Computed values

| Crystal | Space group | Case | Functional | Remark | Result |
|---|---|---|---|---|---|
| La2Ir3CuGa4 | P-4m2 | +2% biaxial strain in the (110) plane, other dimensions held | HSE06 hybrid DFT | - | electronic DOS in a window of about ±0.2 eV centered on the Fermi energy 0.585 states/eV per atom; strain energy 12.05 meV atom⁻¹; average in-plane stress (tensile positive) 4.854 GPa |
| tetragonal In1 Mo1 | No. 129 | - | DFT (PBEsol) | - | electronic DOS in a window of about ±0.2 eV centered on the Fermi energy 0.508 states/eV per atom |
| tetragonal Al3 Mo1 Sc4 | No. 139 | - | HISS | - | electronic DOS in a window of about ±0.2 eV centered on the Fermi energy 0.295 states/eV per atom |
| rhombohedral Al1 Zn3 | No. 166 | biaxially strained by +1.5% in the (0001) plane | DFT-LDA | - | electronic DOS in a window of about ±0.2 eV centered on the Fermi energy 0.286 states/eV per atom; Fermi velocity averaged over the Fermi surface 14.02 10⁵ m/s |
| monoclinic Sr$_{2}$FeNbO$_{6}$ (strontium iron niobate) | No. 12 | uniaxial strain ∥ [010]: +2.4% | DFT-LDA | not the ground state | electronic DOS in a window of about ±0.2 eV centered on the Fermi energy 0.339 states/eV per atom; near-E$_{F}$ spin polarization 0.74 %; maximum spin magnetic moment on a single atom 3.533 μB |
| trigonal Co1 Mo2 Ru7 | No. 156 | - | HSEsol | - | electronic DOS in a window of about ±0.2 eV centered on the Fermi energy 0.648 states/eV per atom; near-E$_{F}$ spin polarization 1.05 %; maximum spin magnetic moment on a single atom 2.050 μB |
| MgLaCu2Ga2 | P-3m1 | (10-10) surface, 11.0 Å film | HSE06 hybrid DFT | - | electronic DOS in a window of about ±0.2 eV centered on the Fermi energy 0.478 states/eV per atom |
| monoclinic ordered LaP$_{0.25}$As$_{0.25}$Sb$_{0.5}$ | No. 10 | uniaxial strain ∥ [001]: -0.5% | TM | - | electronic DOS in a window of about ±0.2 eV centered on the Fermi energy 0.123 states/eV per atom |
| L21 ScCu$_{2}$Al(110) slab | - | thickness t = 6.5 Å | DFT (PBEsol) | - | electronic DOS in a window of about ±0.2 eV centered on the Fermi energy 0.588 states/eV per atom |
| tetragonal Ba1 Co2 N2(101) slab | No. 140 | thickness t = 5.0 Å | WC | doubtful | electronic DOS in a window of about ±0.2 eV centered on the Fermi energy 0.722 states/eV per atom |
| tetragonal Ga5 Ir1 U1 | No. 123 | - | HSE12+SOC | - | electronic DOS in a window of about ±0.2 eV centered on the Fermi energy 0.359 states/eV per atom |
| tetragonal N5 Sc4 Zr1 | No. 87 | biaxially strained by +1% in the (100) plane | DFT (PBEsol) | - | electronic DOS in a window of about ±0.2 eV centered on the Fermi energy 0.144 states/eV per atom; strain energy 3.537 meV atom⁻¹; average in-plane stress (tensile positive) 4.937 GPa |
| cubic Co3 N1 Pt1 | No. 221 | +2% (001) biaxial strain, out-of-plane dimension fixed | vdW-DF-cx | - | electronic DOS in a window of about ±0.2 eV centered on the Fermi energy 1.125 states/eV per atom; near-E$_{F}$ spin polarization -70.49 %; maximum spin magnetic moment on a single atom 1.558 μB |
| cubic Po1 Y1(10-10) slab | No. 225 | thickness t = 6.3 Å | DFT (PBEsol) | - | electronic DOS in a window of about ±0.2 eV centered on the Fermi energy 0.980 states/eV per atom |
| cubic Ag1 Au1 In1 Y1 | No. 216 | - | r2SCAN meta-GGA | - | electronic DOS in a window of about ±0.2 eV centered on the Fermi energy 0.347 states/eV per atom; Fermi velocity averaged over the Fermi surface 7.819 10⁵ m/s |
| antifluorite Be$_{2}$Si | - | - | TM | - | electronic DOS in a window of about ±0.2 eV centered on the Fermi energy 0.148 states/eV per atom |